DFT results

When Ca2Al3GaTe8 (space group Pm) is calculated with PBEsol, the isotropic aggregate V_P is 3.270 km/s, the aggregate shear-wave velocity V_S is 1.858 km/s and the Debye temperature from elastic constants is 197.1 K.
When CoIn2Cu (space group P4/mmm) is calculated with PBEsol (remark: not the ground state), the isotropic aggregate V_P is 4.314 km/s, the aggregate shear-wave velocity V_S is 2.074 km/s and the Debye temperature from elastic constants is 278.8 K.
We ran MACE-MPA-0 (machine-learned potential) on PtNi₃ (space group R-3m) and found that its isotropic aggregate V_P is 5.165 km/s, its aggregate shear-wave velocity V_S is 2.713 km/s and its Debye temperature from elastic constants is 392.2 K.
We ran SevenNet-0 (machine-learned potential) on YAlF₆ (space group Fm-3m) and found that its isotropic aggregate V_P is 7.147 km/s, its aggregate shear-wave velocity V_S is 3.789 km/s and its Debye temperature from elastic constants is 497.9 K.